First-principles data

| Formula | Symmetry | Functional | Result |
|---|---|---|---|
| orthorhombic Ba$_{3}$Pd$_{2}$Bi$_{3}$ | No. 63 | r2SCAN+rVV10 | unit cell volume 1004 Å³; number of formula units Z 4 |
| CaYbNBr | R3m | r2SCAN | volume of the unit cell (hexagonal axes, Z = 3) 238.6 Å³; volume per atom 19.88 Å³ |
| rhombohedral LiInAsCl | No. 160 | PBEsol | cell volume (hexagonal axes) 310.4 Å³; number of atoms in the cell 12 |
| cubic Cs$_{2}$KYI$_{6}$ | No. 225 | r2SCAN | cell volume 2039 Å³; number of atoms in the cell 40; volume per atom 50.97 Å³ |